Calculated properties

formula & space group & functional & result \\
\hline
Rb3Na & P63/mmc & r2SCAN+rVV10 & volume of the conventional unit cell 597.1 Å³; number of atoms in the cell 8; volume per atom 74.64 Å³ \\
Hf9Cd3CN2 & P-3m1 & r²SCAN & unit cell volume (Z = 1) 265.0 Å³ \\